According to GFN1-xTB (tight binding), ordered Ga0.5Al0.5P [No. 115] ((110) biaxial strain, ε = +1.2%) has a ΔE vs. the undeformed cell of 1.953 meV atom⁻¹ and an average in-plane stress (tensile positive) of 1.192 GPa.

At the PET-OMAD-S+D3(BJ) (machine-learned potential) level, cristobalite-type BPO4 [I-4] (-1.5% biaxial strain in the (100) plane) shows a ΔE vs. the undeformed cell of 2.894 meV atom⁻¹ and an average in-plane stress (tensile positive) of -3.048 GPa.

According to r²SCAN, HfZr2TiN4 [No. 25] (+2% biaxial strain parallel to (001), zero out-of-plane strain) has a ΔE vs. the undeformed cell of 17.34 meV atom⁻¹ and an average in-plane stress (tensile positive) of 12.00 GPa.

At the r²SCAN level, wurtzite BeO [P63mc] (-1% biaxial strain in the (0001) plane) shows a ΔE vs. the undeformed cell of 2.682 meV atom⁻¹ and an average in-plane stress (tensile positive) of -5.744 GPa.

According to GGA-PBE, Ba2NbSnO6 [P4/mmm] (-0.75% biaxial strain in the (001) plane) has a ΔE vs. the undeformed cell of 1.727 meV atom⁻¹ and an average in-plane stress (tensile positive) of -2.240 GPa.

According to PET-MAD-S 1.6 (machine-learned potential), an isolated sheet of PbTiCl3I3 (biaxial strain ε_∥ = +1.6%) has a ΔE vs. the undeformed cell of 1.211 meV atom⁻¹ and a mean normal membrane stress (tension positive) of 0.194 N/m.

According to GGA-PBEsol, ordered Ga0.5Al0.5N [No. 123] (uniaxial ε_[001] = -3%, ε_⊥ = 0) has a ΔE vs. the undeformed cell of 11.34 meV atom⁻¹ and a uniaxial stress (+ tensile, − compressive) of -14.22 GPa.

At the r²SCAN level, NaN3 [R-3m] (+1.6% biaxial strain in the (0001) plane) shows a ΔE vs. the undeformed cell of 0.440 meV atom⁻¹ and an average in-plane stress (tensile positive) of 0.629 GPa.

According to MACE-MPA-0 (machine-learned potential), NiAs-type PdTe ((0001) biaxial strain, ε = -0.75%) has a ΔE vs. the undeformed cell of 0.743 meV atom⁻¹ and an average in-plane stress (tensile positive) of -0.695 GPa.

At the PET-MAD-S 1.6+D3(BJ) (machine-learned potential) level, cubic BP (uniaxial ε_[001] = +2.4%, ε_⊥ = 0) shows a ΔE vs. the undeformed cell of 7.075 meV atom⁻¹ and a uniaxial stress (+ tensile, − compressive) of 8.011 GPa.

According to rigid-ion Morse (force field), Mg3ZnSn2O8 [R-3m] (+1.6% uniaxial strain along [0001], other dimensions held) has a ΔE vs. the undeformed cell of 2.487 meV atom⁻¹ and a uniaxial stress (+ tensile, − compressive) of 4.288 GPa.

According to r²SCAN, HfSiC2 [No. 160] (-2% [0001] uniaxial strain) has a ΔE vs. the undeformed cell of 5.632 meV atom⁻¹ and a uniaxial stress (+ tensile, − compressive) of -6.797 GPa.

According to PET-OMat-S (machine-learned potential), rock-salt SrTe [Fm-3m] (+3.6% biaxial strain in the (111) plane) has a ΔE vs. the undeformed cell of 15.94 meV atom⁻¹ and an average in-plane stress (tensile positive) of 1.801 GPa.

At the r²SCAN level, GaAl2N3 [No. 139] ((100) biaxial strain, ε = -1.5%) shows a ΔE vs. the undeformed cell of 8.437 meV atom⁻¹ and an average in-plane stress (tensile positive) of -10.62 GPa.

At the SevenNet-0 (machine-learned potential) level, B2 YZn [Pm-3m] (+1% biaxial strain in the (001) plane) shows a ΔE vs. the undeformed cell of 1.210 meV atom⁻¹ and an average in-plane stress (tensile positive) of 0.840 GPa.

According to WC, GaAlBAs3 [P3m1] (+3% biaxial strain in the (11-20) plane, other dimensions held) has a ΔE vs. the undeformed cell of 21.59 meV atom⁻¹ and an average in-plane stress (tensile positive) of 5.485 GPa.